r2SCAN+D3(BJ) run on Al2Se3 (No. 8) finished: volume of the conventional unit cell (10 atoms) = 228.4 Å³
HSE06 run on Cd2SiGePAs3 (P1) finished: volume of the conventional unit cell = 191.2 Å³, number of formula units Z = 1
r2SCAN+rVV10 run on B4H16Zr (No. 215) finished: unit cell volume (Z = 1) = 191.7 Å³, volume per atom = 9.130 Å³
r²SCAN run on Cl7Nb3Se5 (No. 11) finished: unit cell volume = 807.9 Å³, number of formula units Z = 2